Computed values

Compound; Functional; Remark; Conduction offset (film less substrate) [eV]; observed
cubic gallium antimonide (100) on top of cubic indium arsenide (100), fit 3; r2SCAN+rVV10 with HSE06 band edges; this method missed its lab check; 0.90; the interface of GaSb with InAs: conduction band offset 0.92 eV (in size)
F-43m GaSb(100) on F-43m ZnTe(100), fit 2; r2SCAN+rVV10 with dielectric-dependent hybrid r2SCAN band edges; this method missed its lab check; -1.10; the interface of GaSb with ZnTe: conduction band offset 1.25 eV (in size, crystalline ZnTe on GaSb(110), photoemission)
cubic zinc sulfide (110) on top of cubic aluminum phosphide (110); r2SCAN+rVV10 with HSE06 band edges; this method missed its lab check; 0.50; -
rhombohedral thallium bismuth telluride (0001) on top of rhombohedral KSmS2(10-14); r2SCAN+rVV10 with HSE06 band edges; 4f levels left out; -1.58; -
tetragonal AlGaAs2(001) [zincblende (100)] on top of cubic platinum diphosphide (100); r2SCAN+rVV10 with HSE06 band edges; -; -0.47; -
tetragonal copper indium diselenide (110) on top of cubic aluminum arsenide (110); r2SCAN+rVV10; this method missed its lab check; -1.15; -